DFT results

When MgCo3O4 [Pm, #6] is calculated with PBEsol, the cell volume (8 atoms) is 88.32 Å³.
We ran HSE06 on CaCu2GaGe [I4mm, #107] and found that its unit cell volume (Z = 2) is 179.1 Å³.
We ran r²SCAN+rVV10 on C5H4O4N2 [P21, #4] and found that its volume of the unit cell (Z = 2) is 295.2 Å³.
We ran r2SCAN on LiAg5Cd4 [P-1, #2] and found that its volume of the conventional unit cell (10 atoms) is 182.4 Å³.
We ran PET-OMat-S (machine-learned potential) on HfAgZn2 [Fm-3m, #225] and found that its cell volume (Z = 4) is 269.2 Å³.
We ran BEEF-vdW on CoGa2Al6 [P-62m, #189] and found that its conventional cell volume (Z = 1) is 144.2 Å³.
When MgMn5O7F [R3m, #160] is calculated with r²SCAN+U, the unit cell volume (hexagonal axes, 42 atoms) is 480.5 Å³.
When Sr3CaLi2 [P4/mmm, #123] is calculated with LDA, the unit cell volume (6 atoms) is 225.9 Å³ and the volume per atom is 37.65 Å³.
We ran PBE on LiErSn [P63mc] and found that its unit-cell volume (6 atoms) is 136.4 Å³.
When rock-salt NaBr [Fm-3m] is calculated with rev-vdW-DF2, the unit cell volume (8 atoms) is 210.9 Å³.
When NaMnInS3 [R3m, #160] is calculated with r2SCAN, the cell volume V (hexagonal axes) is 380.3 Å³ and the number of formula units Z is 3.
We ran vdW-DF-cx on MgCdO2 [R-3m, #166] and found that its unit cell volume (hexagonal axes) is 137.2 Å³, its number of formula units Z is 3 and its volume per atom is 11.43 Å³.
We ran r2SCAN on NaScSn [Pnma] and found that its cell volume V is 331.6 Å³, its number of atoms in the cell is 12 and its volume per atom is 27.63 Å³.
We ran r2SCAN on SrCrSi [P4/nmm, #129] and found that its volume of the conventional unit cell (6 atoms) is 139.4 Å³ and its volume per atom is 23.23 Å³.
When copper divanadate (Cu2V2O7) [C2/m, #12] is calculated with PBEsol, the unit-cell volume (Z = 2) is 322.3 Å³.
We ran PBE0 on CsNb2HO5 [I41md, #109] and found that its unit cell volume is 571.0 Å³, its number of formula units Z is 4 and its volume per atom is 15.86 Å³.
We ran r2SCAN on BaNpN2 [P63/mmc, #194] and found that its volume of the unit cell is 142.2 Å³ and its number of atoms in the cell is 8.
When MnFe2Co4Ni5 [Pmmm, #47] is calculated with PET-OMat-S (machine-learned potential), the cell volume is 132.6 Å³, the number of atoms in the cell is 12 and the volume per atom is 11.05 Å³.
We ran revTPSS on AgHg3 [Cmcm] and found that its cell volume is 336.2 Å³ and its number of formula units Z is 4.
When CrIrTe [Cmcm, #63] is calculated with r²SCAN+rVV10, the volume of the conventional unit cell (12 atoms) is 247.1 Å³ and the volume per atom is 20.59 Å³.
We ran OFR2 on Ba2CrVSO5 [I4mm, #107] (remark: not the ground state) and found that its cell volume (20 atoms) is 272.3 Å³.
When InAl4P4As [R3m, #160] is calculated with PBEsol, the cell volume (hexagonal axes, 30 atoms) is 655.5 Å³.
We ran LDA on NbMoIrAg [Pmm2, #25] and found that its cell volume V (Z = 1) is 61.17 Å³.
We ran r2SCAN on plumbous fluoride (PbF2) [P63mc, #186] and found that its volume of the conventional unit cell (6 atoms) is 100.7 Å³ and its volume per atom is 16.79 Å³.
We ran LDA on SnO [Pmn21] and found that its unit cell volume (4 atoms) is 70.86 Å³.
We ran r2SCAN on YPtAl2 [Cmcm, #63] and found that its unit cell volume (Z = 4) is 304.3 Å³.
We ran rev-vdW-DF2 on AlB2-type yttrium diboride [P6/mmm, #191] and found that its cell volume (Z = 1) is 36.13 Å³.
When WNb3 [P4/mmm, #123] is calculated with PBEsol, the unit cell volume (4 atoms) is 67.75 Å³.
When NaSnAs [P3m1, #156] is calculated with r2SCAN, the volume of the unit cell is 82.58 Å³, the number of formula units Z is 1 and the volume per atom is 27.53 Å³.
When Ir4Rh4Zn4Al3Ge [P-42m] is calculated with r2SCAN, the volume of the conventional unit cell is 214.0 Å³ and the number of atoms in the cell is 16.
When rocksalt germanium(II) sulfide [Fm-3m, #225] is calculated with r2SCAN, the cell volume (8 atoms) is 156.4 Å³.
We ran HSE06 on Ca3BeV12O32 [P1, #1] and found that its cell volume V is 645.1 Å³ and its number of atoms in the cell is 48.